First-principles data

Task: estimate the self-consistent phonons (a learned potential corrected by r²SCAN, on DFT's structure as the potential relaxed it when warm) result for ZnAl2GeN4 (space group Pmn21) (temperature: 600).
Answer: vibrational entropy at 600 K by SCPH in a potential corrected to r2SCAN 215.2 J/(mol K), lowest temperature of dynamical stability from SCPH with an r2SCAN-corrected MLIP 0.0 K and lattice anharmonicity σ at 600 K (SCPH with an r²SCAN-corrected force field, zero-point effects omitted) 0.21